Simulation summary

crystal; symmetry; system; method; result
indium trichloride; C2/m; 300 K; r2SCAN+rVV10; "median group speed of heat-carrying modes in the direction of best heat conduction 1.6 km/s; median lifetime of the phonons responsible for heat conduction along the easiest heat-flow direction 11 ps"
Pt2SnSe6; C2/m; 600 K; r2SCAN+rVV10; "median group velocity of heat-carrying phonons along the direction of lowest thermal conductivity 0.98 km/s; median lifetime of phonons carrying heat along the worst-conducting direction 42 ps"
CoAuF6; P-1; 300 K; r2SCAN+U+rVV10; "median group speed of heat-carrying modes in the direction of best heat conduction 1.9 km/s; median lifetime of the phonons responsible for heat conduction along the easiest heat-flow direction 3.9 ps"
AgGeF6; P-1; at 300 K; r2SCAN; "median group speed of heat-carrying modes in the direction of best heat conduction 1.9 km/s; median lifetime of the phonons responsible for heat conduction along the easiest heat-flow direction 4.7 ps"
BiSiTe3; R-3; at 300 K; r2SCAN+rVV10; "median group speed of heat-carrying modes in the direction of best heat conduction 1.2 km/s; median lifetime of the phonons responsible for heat conduction along the easiest heat-flow direction 26 ps"
BaYCuSe3; Cmcm; 300 K; r2SCAN+rVV10; "median group velocity of heat-carrying phonons along the direction of lowest thermal conductivity 1.7 km/s; median lifetime of phonons carrying heat along the worst-conducting direction 17 ps"
diaspore (AlO(OH)); Pnma; at 300 K; r2SCAN; "median group speed of heat-carrying modes in the direction of best heat conduction 4.0 km/s; median lifetime of the phonons responsible for heat conduction along the easiest heat-flow direction 4.1 ps"
Ti2GeSi3; Pmmn; at 300 K; r2SCAN; "median group velocity of heat-carrying phonons along the direction of lowest thermal conductivity 3.2 km/s; median lifetime of phonons carrying heat along the worst-conducting direction 23 ps"
LiBa2ReN4; P21/m; at 300 K; r2SCAN; "median group velocity of heat-carrying phonons along the direction of lowest thermal conductivity 1.3 km/s; median lifetime of phonons carrying heat along the worst-conducting direction 9.1 ps"
SrHfTeO6; P-31c; 300 K; r2SCAN; "median group speed of heat-carrying modes in the direction of best heat conduction 2.1 km/s; median lifetime of the phonons responsible for heat conduction along the easiest heat-flow direction 12 ps"
CaAl2Te4; P4/nbm; 300 K; r2SCAN+rVV10; "median group speed of heat-carrying modes in the direction of best heat conduction 1.6 km/s; median lifetime of the phonons responsible for heat conduction along the easiest heat-flow direction 7.5 ps"
α-gadolinium metaborate; -; 300 K; r2SCAN; "median group speed of heat-carrying modes in the direction of best heat conduction 2.9 km/s; median lifetime of the phonons responsible for heat conduction along the easiest heat-flow direction 1.2 ps"